Zr4C3 [C2/m], (101) surface; the study of adsorption in HSE06 (starting from r2SCAN's structures); E_ads(H) from HSE06 -0.89 eV; E_ads(N) from HSE06 -3.43 eV; HSE06 adsorption energy of H relative to that of N 2.538 eV
Sr4Ni3O10 [P21/c], (010) slab; the study of adsorption in HSE06 (starting from r2SCAN's structures); E_ads(H) from HSE06 -3.08 eV
yttrium molybdate (Y2Mo3O12) [C2/c], (010) slab; the study of adsorption in HSE06 (starting from r2SCAN's structures); E_ads(H) from HSE06 -0.28 eV
K2PtC2 [P-3m1], (10-10) surface, slab: large; the study of adsorption in HSE06 (starting from r2SCAN's structures); E_ads(H) from HSE06 0.56 eV
NaHf3N4 [P63/mmc], (0001) slab; the study of adsorption in HSE06 (starting from r2SCAN's structures); E_ads(H) from HSE06 -0.21 eV